{"formula": "anatase HfO2", "xc": "r2SCAN meta-GGA", "mean phonon frequency (Hf) [cm-1]": 171, "mean phonon frequency (O) [cm-1]": 449}
{"formula": "TmH3", "sg": "P-3c1", "xc": "r2SCAN meta-GGA", "interband ε2 (0.5 eV)": 0.00, "interband ε2 (0.75 eV)": 0.00, "interband ε2 (1 eV)": 0.00, "interband ε2 (1.25 eV)": 0.00, "interband ε2 (1.5 eV)": 0.01, "interband ε2 (2 eV)": 0.33}
{"formula": "Pnnm PtO2(010) on Pnma CaSnO3(001), fit 4", "xc": "r²SCAN+rVV10 with HSE06 band edges", "valence offset (film less substrate) [eV]": 1.94, "conduction offset (film less substrate) [eV]": -0.151}
{"formula": "CoSi2(111) contact to single-layer arsenene", "xc": "r²SCAN+rVV10", "unrelaxed work of separation [J/m²]": 0.634, "spacing [Å]": 2.456, "work function of the contact [eV]": 5.283, "change of vacuum level on adding the sheet [eV]": -0.828}
{"formula": "Hf4BN3", "sg": "Pm-3m", "xc": "r2SCAN meta-GGA", "phonon energy below which half of the resistivity at 77 K lies [meV]": 12}
{"formula": "Bi4Au2Ba", "sg": "P4_2/mnm", "xc": "r²SCAN+rVV10", "resistivity times mean free path along worst axis [×10⁻¹⁶ Ω m²]": 30.3}
{"formula": "Pt2RhS6", "sg": "C2/m", "xc": "r²SCAN+rVV10", "unscreened plasma energy of free electrons [eV]": 1.94, "least unscreened plasma energy over polarisations [eV]": 1.17, "lowest plasmon [eV]": 1.02, "width of clear window above plasmon [eV]": 0.00, "sunlight absorbed by an opaque piece [%]": 62, "daylight through a 10 nm film [%]": 36}
{"formula": "NiPt2W", "sg": "I4/mmm", "xc": "PET-OMat-S (machine-learned potential)", "lowest optical phonon at the zone centre (negative if imaginary) [cm⁻¹]": 107.6}
{"formula": "stannite SnCoCu2S4", "xc": "r2SCAN meta-GGA", "field gradient Vzz (Cu) [×10²¹ V/m²]": -1.05, "field gradient's asymmetry (Cu)": 0.10, "quadrupole coupling size (Cu) [MHz]": 5.58, "highest NQR line (Cu) [MHz]": 2.79, "field gradient Vzz (Co) [×10²¹ V/m²]": 1.59, "field gradient's asymmetry (Co)": 0.04}
{"formula": "PaTlK2S4", "sg": "P2/m", "xc": "r²SCAN+rVV10", "mean Bader charge (K) [e]": 0.82, "mean Bader charge (Tl) [e]": 0.57, "mean Bader charge (Pa) [e]": 2.32, "mean Bader charge (S) [e]": -1.13}
{"formula": "InAgRbF6", "sg": "C2", "xc": "r2SCAN meta-GGA", "hole mass (at 3° from a) [m_e]": 5.9}
{"formula": "RuLa2Ge", "sg": "Amm2", "xc": "PET-OMat-S (machine-learned potential)", "energy of formation [eV per atom]": -0.55}
{"formula": "Co3Si5", "sg": "Cmcm", "xc": "r2SCAN meta-GGA", "energy of formation [eV per atom]": -0.40}
{"formula": "Sc2Fe3Al", "sg": "P63/mmc", "case": "(10-10) surface", "xc": "r2SCAN meta-GGA", "work function [eV]": 3.61}
{"formula": "MnBa3Sb2O9", "sg": "P-3m1", "case": "600 K", "xc": "r²SCAN+U", "lattice thermal conductivity [W/(m K)]": 2.4, "isotopically pure lattice thermal conductivity [W/(m K)]": 2.4, "lattice thermal conductivity in 100 nm grains [W/(m K)]": 2.0, "lattice thermal diffusivity [mm²/s]": 0.84, "isochoric heat capacity [MJ/(m³ K)]": 2.81, "heat capacity weighted anharmonic linewidth percent of frequency": 5.4}
{"formula": "PdZr4Mg", "sg": "P4/mmm", "xc": "r2SCAN meta-GGA", "width of hyperbolic range [eV]": 0.00, "mean interband ε2 from 800 to 2500 nm": 40}